Computed values

We ran r²SCAN on Zn3GaO4 (zinc gallium oxide) (No. 121) and found that its bare plasma frequency ω_pl is 3.99 eV, its square root of the mean-square Fermi velocity is 8.70 ×10⁵ m/s, its λ × ρ_0 is 27.0 ×10⁻¹⁶ Ω m², its minimum plasma energy ħω_p is 3.97 eV, its maximum plasma energy ħω_p is 4.00 eV and its ρλ product along the best axis is 26.6 ×10⁻¹⁶ Ω m².
We ran r²SCAN on ScPd2Sb (Pmmn) and found that its bare plasma frequency ω_pl is 1.91 eV, its square root of the mean-square Fermi velocity is 4.53 ×10⁵ m/s, its λ × ρ_0 is 65.2 ×10⁻¹⁶ Ω m², its minimum plasma energy ħω_p is 1.71 eV, its maximum plasma energy ħω_p is 2.18 eV and its ρλ product along the best axis is 52.8 ×10⁻¹⁶ Ω m².
When the Ca-La-Rh compound CaLaRh (No. 166) is calculated with r2SCAN+rVV10, the bare plasma frequency ω_pl is 2.14 eV, the square root of the mean-square Fermi velocity is 4.06 ×10⁵ m/s, the λ × ρ_0 is 45.9 ×10⁻¹⁶ Ω m², the minimum plasma energy ħω_p is 1.69 eV, the maximum plasma energy ħω_p is 2.34 eV and the ρλ product along the best axis is 39.5 ×10⁻¹⁶ Ω m².
We ran r²SCAN on CaGa3(BO3)4 (No. 155) and found that its bare plasma frequency ω_pl is 0.60 eV, its square root of the mean-square Fermi velocity is 0.86 ×10⁵ m/s, its λ × ρ_0 is 132 ×10⁻¹⁶ Ω m², its minimum plasma energy ħω_p is 0.34 eV, its maximum plasma energy ħω_p is 0.69 eV and its ρλ product along the best axis is 100 ×10⁻¹⁶ Ω m².
We ran r²SCAN on Rh2TiGa (I4/mmm) and found that its bare plasma frequency ω_pl is 4.50 eV, its square root of the mean-square Fermi velocity is 6.30 ×10⁵ m/s, its λ × ρ_0 is 15.4 ×10⁻¹⁶ Ω m², its minimum plasma energy ħω_p is 1.42 eV, its maximum plasma energy ħω_p is 7.53 eV and its ρλ product along the best axis is 5.56 ×10⁻¹⁶ Ω m².
We ran r2SCAN+U on Li2AgMnCl6 (lithium silver manganese chloride) (No. 1) and found that its bare plasma frequency ω_pl is 0.96 eV, its square root of the mean-square Fermi velocity is 2.28 ×10⁵ m/s, its λ × ρ_0 is 126 ×10⁻¹⁶ Ω m², its minimum plasma energy ħω_p is 0.77 eV, its maximum plasma energy ħω_p is 1.10 eV and its ρλ product along the best axis is 98.6 ×10⁻¹⁶ Ω m².
When the Fe-Co compound FeCo4 (No. 87) is calculated with r²SCAN, the bare plasma frequency ω_pl is 7.46 eV, the square root of the mean-square Fermi velocity is 5.74 ×10⁵ m/s, the λ × ρ_0 is 6.72 ×10⁻¹⁶ Ω m², the minimum plasma energy ħω_p is 7.40 eV, the maximum plasma energy ħω_p is 7.58 eV and the ρλ product along the best axis is 6.07 ×10⁻¹⁶ Ω m².
When the Ta-Mn-Ru compound Ta3MnRu4 (No. 47) is calculated with r²SCAN, the bare plasma frequency ω_pl is 3.25 eV, the square root of the mean-square Fermi velocity is 3.97 ×10⁵ m/s, the λ × ρ_0 is 20.7 ×10⁻¹⁶ Ω m², the minimum plasma energy ħω_p is 1.72 eV, the maximum plasma energy ħω_p is 4.01 eV and the ρλ product along the best axis is 13.5 ×10⁻¹⁶ Ω m².
When the Mg-Pt-Au compound Mg7Pt2Au2 (No. 44) is calculated with r²SCAN, the bare plasma frequency ω_pl is 5.27 eV, the square root of the mean-square Fermi velocity is 7.93 ×10⁵ m/s, the λ × ρ_0 is 14.8 ×10⁻¹⁶ Ω m², the minimum plasma energy ħω_p is 4.77 eV, the maximum plasma energy ħω_p is 5.83 eV and the ρλ product along the best axis is 12.7 ×10⁻¹⁶ Ω m².
When PdPtZn (Pm) is calculated with r²SCAN, the bare plasma frequency ω_pl is 5.70 eV, the square root of the mean-square Fermi velocity is 6.82 ×10⁵ m/s, the λ × ρ_0 is 10.7 ×10⁻¹⁶ Ω m², the minimum plasma energy ħω_p is 4.75 eV, the maximum plasma energy ħω_p is 6.71 eV and the ρλ product along the best axis is 7.55 ×10⁻¹⁶ Ω m².
When Co4Pd3 (I4/mmm) is calculated with r²SCAN, the bare plasma frequency ω_pl is 6.45 eV, the square root of the mean-square Fermi velocity is 5.11 ×10⁵ m/s, the λ × ρ_0 is 7.56 ×10⁻¹⁶ Ω m², the minimum plasma energy ħω_p is 5.54 eV, the maximum plasma energy ħω_p is 6.86 eV and the ρλ product along the best axis is 6.28 ×10⁻¹⁶ Ω m².
When the Mo-Cr compound Mo4Cr (No. 87) is calculated with r²SCAN, the bare plasma frequency ω_pl is 4.76 eV, the square root of the mean-square Fermi velocity is 5.81 ×10⁵ m/s, the λ × ρ_0 is 13.7 ×10⁻¹⁶ Ω m², the minimum plasma energy ħω_p is 4.52 eV, the maximum plasma energy ħω_p is 5.19 eV and the ρλ product along the best axis is 11.9 ×10⁻¹⁶ Ω m².
We ran r²SCAN on the Th-Hg compound ThHg3 (No. 194) and found that its bare plasma frequency ω_pl is 4.01 eV, its square root of the mean-square Fermi velocity is 5.53 ×10⁵ m/s, its λ × ρ_0 is 18.1 ×10⁻¹⁶ Ω m², its minimum plasma energy ħω_p is 4.00 eV, its maximum plasma energy ħω_p is 4.02 eV and its ρλ product along the best axis is 18.1 ×10⁻¹⁶ Ω m².
We ran r²SCAN on the Zr-Pd-Al compound ZrPd7Al2 (No. 139) and found that its bare plasma frequency ω_pl is 3.46 eV, its square root of the mean-square Fermi velocity is 4.43 ×10⁵ m/s, its λ × ρ_0 is 22.3 ×10⁻¹⁶ Ω m², its minimum plasma energy ħω_p is 2.16 eV, its maximum plasma energy ħω_p is 3.95 eV and its ρλ product along the best axis is 17.5 ×10⁻¹⁶ Ω m².
When Cr2VS4 (chromium vanadium sulfide) (No. 55) is calculated with r²SCAN, the bare plasma frequency ω_pl is 1.49 eV, the square root of the mean-square Fermi velocity is 1.87 ×10⁵ m/s, the λ × ρ_0 is 46.9 ×10⁻¹⁶ Ω m², the minimum plasma energy ħω_p is 0.77 eV, the maximum plasma energy ħω_p is 1.81 eV and the ρλ product along the best axis is 32.1 ×10⁻¹⁶ Ω m².
When Cr2CAs (No. 166) is calculated with r²SCAN, the bare plasma frequency ω_pl is 2.87 eV, the square root of the mean-square Fermi velocity is 3.69 ×10⁵ m/s, the λ × ρ_0 is 22.4 ×10⁻¹⁶ Ω m², the minimum plasma energy ħω_p is 1.88 eV, the maximum plasma energy ħω_p is 3.26 eV and the ρλ product along the best axis is 17.4 ×10⁻¹⁶ Ω m².
We ran r²SCAN on the Y-Mg-Rh-In compound YMgRhIn3 (No. 51) and found that its bare plasma frequency ω_pl is 3.80 eV, its square root of the mean-square Fermi velocity is 6.05 ×10⁵ m/s, its λ × ρ_0 is 21.6 ×10⁻¹⁶ Ω m², its minimum plasma energy ħω_p is 3.61 eV, its maximum plasma energy ħω_p is 3.97 eV and its ρλ product along the best axis is 20.0 ×10⁻¹⁶ Ω m².
When the Sr-Rh-Ga compound Sr4Rh2Ga3 (No. 12) is calculated with r²SCAN, the bare plasma frequency ω_pl is 3.00 eV, the square root of the mean-square Fermi velocity is 4.04 ×10⁵ m/s, the λ × ρ_0 is 24.2 ×10⁻¹⁶ Ω m², the minimum plasma energy ħω_p is 2.47 eV, the maximum plasma energy ħω_p is 3.65 eV and the ρλ product along the best axis is 17.1 ×10⁻¹⁶ Ω m².
We ran r²SCAN on MgIrGe (magnesium iridium germanide) (No. 189) and found that its bare plasma frequency ω_pl is 4.40 eV, its square root of the mean-square Fermi velocity is 6.85 ×10⁵ m/s, its λ × ρ_0 is 18.5 ×10⁻¹⁶ Ω m², its minimum plasma energy ħω_p is 3.52 eV, its maximum plasma energy ħω_p is 5.76 eV and its ρλ product along the best axis is 11.0 ×10⁻¹⁶ Ω m².
We ran r²SCAN on CaSc2S3 (calcium scandium sulfide) (No. 164) and found that its bare plasma frequency ω_pl is 3.13 eV, its square root of the mean-square Fermi velocity is 4.53 ×10⁵ m/s, its λ × ρ_0 is 26.0 ×10⁻¹⁶ Ω m², its minimum plasma energy ħω_p is 1.12 eV, its maximum plasma energy ħω_p is 3.75 eV and its ρλ product along the best axis is 18.2 ×10⁻¹⁶ Ω m².
We ran r²SCAN on Ca2LaAg (P4mm) and found that its bare plasma frequency ω_pl is 2.18 eV, its square root of the mean-square Fermi velocity is 2.78 ×10⁵ m/s, its λ × ρ_0 is 31.6 ×10⁻¹⁶ Ω m², its minimum plasma energy ħω_p is 1.66 eV, its maximum plasma energy ħω_p is 2.40 eV and its ρλ product along the best axis is 27.5 ×10⁻¹⁶ Ω m².
When the Pd-Pt-Zn compound Pd2PtZn4 (No. 65) is calculated with r²SCAN, the bare plasma frequency ω_pl is 5.21 eV, the square root of the mean-square Fermi velocity is 7.60 ×10⁵ m/s, the λ × ρ_0 is 14.7 ×10⁻¹⁶ Ω m², the minimum plasma energy ħω_p is 4.11 eV, the maximum plasma energy ħω_p is 5.71 eV and the ρλ product along the best axis is 12.3 ×10⁻¹⁶ Ω m².
When SmAgSi (samarium silver silicide) (No. 189) is calculated with r²SCAN, the bare plasma frequency ω_pl is 1.32 eV, the square root of the mean-square Fermi velocity is 3.33 ×10⁵ m/s, the λ × ρ_0 is 103 ×10⁻¹⁶ Ω m², the minimum plasma energy ħω_p is 0.99 eV, the maximum plasma energy ħω_p is 1.81 eV and the ρλ product along the best axis is 64.1 ×10⁻¹⁶ Ω m².
When the Y-Mg-Ni compound Y12MgNi6 (No. 204) is calculated with r²SCAN, the bare plasma frequency ω_pl is 1.42 eV, the square root of the mean-square Fermi velocity is 1.24 ×10⁵ m/s, the λ × ρ_0 is 32.8 ×10⁻¹⁶ Ω m² and the degree of spin polarization of the current is -17 %.
When YbHf2H7 (ytterbium hafnium hydride) (No. 107) is calculated with r²SCAN, the bare plasma frequency ω_pl is 2.96 eV, the square root of the mean-square Fermi velocity is 6.70 ×10⁵ m/s, the λ × ρ_0 is 37.8 ×10⁻¹⁶ Ω m², the minimum plasma energy ħω_p is 0.39 eV, the maximum plasma energy ħω_p is 3.62 eV and the ρλ product along the best axis is 25.4 ×10⁻¹⁶ Ω m².
When Fe2Co4Zn2C (iron cobalt zinc carbide) (No. 139) is calculated with r²SCAN, the bare plasma frequency ω_pl is 3.63 eV, the square root of the mean-square Fermi velocity is 4.71 ×10⁵ m/s, the λ × ρ_0 is 19.9 ×10⁻¹⁶ Ω m², the minimum plasma energy ħω_p is 3.44 eV, the maximum plasma energy ħω_p is 3.99 eV and the ρλ product along the best axis is 15.7 ×10⁻¹⁶ Ω m².
We ran r²SCAN on MnAs4 (C2/m) and found that its bare plasma frequency ω_pl is 3.24 eV, its square root of the mean-square Fermi velocity is 4.61 ×10⁵ m/s, its λ × ρ_0 is 22.6 ×10⁻¹⁶ Ω m², its minimum plasma energy ħω_p is 2.36 eV, its maximum plasma energy ħω_p is 3.88 eV and its ρλ product along the best axis is 16.1 ×10⁻¹⁶ Ω m².
When the Y-Sc compound YSc7 (No. 71) is calculated with r²SCAN, the bare plasma frequency ω_pl is 1.84 eV, the square root of the mean-square Fermi velocity is 1.94 ×10⁵ m/s, the λ × ρ_0 is 30.1 ×10⁻¹⁶ Ω m², the minimum plasma energy ħω_p is 1.25 eV, the maximum plasma energy ħω_p is 2.56 eV and the ρλ product along the best axis is 17.1 ×10⁻¹⁶ Ω m².
When the Ta-Nb-Pt compound Ta4Nb5Pt2 (No. 12) is calculated with r²SCAN, the bare plasma frequency ω_pl is 3.79 eV, the square root of the mean-square Fermi velocity is 3.79 ×10⁵ m/s, the λ × ρ_0 is 14.1 ×10⁻¹⁶ Ω m², the minimum plasma energy ħω_p is 3.13 eV, the maximum plasma energy ħω_p is 4.19 eV and the ρλ product along the best axis is 11.4 ×10⁻¹⁶ Ω m².
When Sc4BCl6 (Pbam) is calculated with r²SCAN, the bare plasma frequency ω_pl is 1.53 eV, the square root of the mean-square Fermi velocity is 2.44 ×10⁵ m/s, the λ × ρ_0 is 53.4 ×10⁻¹⁶ Ω m², the minimum plasma energy ħω_p is 0.65 eV, the maximum plasma energy ħω_p is 2.47 eV and the ρλ product along the best axis is 21.1 ×10⁻¹⁶ Ω m².
We ran r²SCAN on the Ir-Pd-Al compound Ir3PdAl4 (No. 123) and found that its bare plasma frequency ω_pl is 4.27 eV, its square root of the mean-square Fermi velocity is 6.06 ×10⁵ m/s, its λ × ρ_0 is 18.1 ×10⁻¹⁶ Ω m², its minimum plasma energy ħω_p is 3.86 eV, its maximum plasma energy ħω_p is 4.46 eV and its ρλ product along the best axis is 16.6 ×10⁻¹⁶ Ω m².
When the Mg-Ga-Al compound MgGaAl6 (No. 38) is calculated with r²SCAN, the bare plasma frequency ω_pl is 9.74 eV, the square root of the mean-square Fermi velocity is 13.4 ×10⁵ m/s, the λ × ρ_0 is 7.26 ×10⁻¹⁶ Ω m², the minimum plasma energy ħω_p is 9.63 eV, the maximum plasma energy ħω_p is 9.82 eV and the ρλ product along the best axis is 7.13 ×10⁻¹⁶ Ω m².